According to r2SCAN, RbW2O6 (Pmma) has a cell volume V of 249.3 Å³ and a number of atoms in the cell of 18.

According to r2SCAN, AgCu2Sn (P-6m2, no. 187) has a cell volume V (4 atoms) of 71.10 Å³.

At the PBEsol level, CaAgGe (P63/mmc, no. 194) shows a cell volume V of 125.7 Å³ and a number of formula units Z of 2.

At the r2SCANh level, TlCu12In6Al5S24 (P1, no. 1) shows a cell volume V of 965.8 Å³ and a number of atoms in the cell of 48.

At the PBEsol level, BaSrZrPbO6 (F-43m, no. 216) shows a cell volume V of 593.0 Å³, a number of formula units Z of 4 and a volume per atom of 14.83 Å³.

According to r2SCAN, NdNiO3 (Pnma) has a cell volume V (Z = 4) of 220.6 Å³.

At the r2SCAN+U+rVV10 level, KTiBr3 (P1, no. 1) shows a cell volume V of 907.8 Å³, a number of atoms in the cell of 30 and a volume per atom of 30.26 Å³.

At the PET-OMAD-S (machine-learned potential) level, KTlSe2 (I4/mcm, no. 140) shows a cell volume V of 453.6 Å³ and a number of atoms in the cell of 16.

At the MACE-MPA-0 (machine-learned potential) level, LuTaO4 (Cmmm, no. 65) shows a cell volume V of 155.4 Å³, a number of formula units Z of 2 and a volume per atom of 12.95 Å³.

At the AM05 level, TiIr (Cmmm, no. 65) shows a cell volume V (8 atoms) of 116.1 Å³.

According to r2SCAN+U, K4ScCr2F12 (Cm, no. 8) has a cell volume V (Z = 2) of 577.2 Å³.

According to PET-OMat-S (machine-learned potential), Ge4SnS2Se3 (R-3m) has a cell volume V (hexagonal axes) of 677.5 Å³, a number of atoms in the cell of 30 and a volume per atom of 22.58 Å³.

At the LDA level, In3PSb2 (Imm2, no. 44) shows a cell volume V (12 atoms) of 361.5 Å³ and a volume per atom of 30.12 Å³.

At the r2SCAN level, MoWPd4 (Pmmn) shows a cell volume V of 178.6 Å³ and a number of formula units Z of 2.

At the PET-OMat-S (machine-learned potential) level, Heusler MnFe2Al (Fm-3m, no. 225) (remark: not the ground state) shows a cell volume V of 183.5 Å³, a number of atoms in the cell of 16 and a volume per atom of 11.47 Å³.

At the SevenNet-l3i5 (machine-learned potential) level, LaNi2In (Amm2, no. 38) shows a cell volume V (8 atoms) of 154.9 Å³.

According to r2SCAN+U, InPuSnCl6 (P42nm, no. 102) has a cell volume V of 608.2 Å³ and a number of atoms in the cell of 18.

At the HSE06 level, B3O3N (R32, no. 155) shows a cell volume V (hexagonal axes) of 5064 Å³ and a number of formula units Z of 33.

At the MACE-MPA-0+D3(BJ) (machine-learned potential) level, HfZrTi2O8 (I-4, no. 82) shows a cell volume V of 260.0 Å³, a number of atoms in the cell of 24 and a volume per atom of 10.84 Å³.

According to PBEsol, Zr2Sn (I4/mmm, no. 139) has a cell volume V (Z = 2) of 130.5 Å³.

At the r2SCAN level, Na2CuFe2O6 (P1, no. 1) shows a cell volume V (Z = 1) of 120.9 Å³ and a volume per atom of 10.99 Å³.

According to r2SCAN, TiCrSn2O8 (Immm, no. 71) has a cell volume V of 264.5 Å³ and a number of atoms in the cell of 24.

According to PET-MAD-S 1.6 (machine-learned potential), CsRbH2 (P4/mmm, no. 123) has a cell volume V of 102.8 Å³, a number of formula units Z of 1 and a volume per atom of 25.70 Å³.

At the rev-vdW-DF2 level, LuSc2N (R-3m, no. 166) shows a cell volume V (hexagonal axes) of 223.3 Å³ and a number of formula units Z of 3.

According to r2SCAN, CaSO4 (P213, no. 198) has a cell volume V of 386.2 Å³, a number of atoms in the cell of 24 and a volume per atom of 16.09 Å³.

At the PBEsol level, In2BiS (R-3m) shows a cell volume V (hexagonal axes) of 309.1 Å³, a number of atoms in the cell of 12 and a volume per atom of 25.76 Å³.

At the SevenNet-l3i5 (machine-learned potential) level, Mg4ZrGeO8 (C2/m) shows a cell volume V of 322.4 Å³ and a number of atoms in the cell of 28.

According to HSE06, Sc2Fe4SiGeC2 (Amm2) has a cell volume V of 240.7 Å³ and a number of atoms in the cell of 20.

According to PET-OMat-S (machine-learned potential), TaCr4Al3 (P4/mmm) has a cell volume V of 114.2 Å³ and a number of atoms in the cell of 8.

At the PET-OMAD-S (machine-learned potential) level, Pb2CdS2Se (P-3m1, no. 164) shows a cell volume V (6 atoms) of 146.2 Å³.

According to r2SCAN, Ru2Ni3Al3Si2 (Amm2) has a cell volume V (20 atoms) of 239.5 Å³.

According to PBEsol, Ca2CdO3 (P-3m1) has a cell volume V of 80.20 Å³ and a number of formula units Z of 1.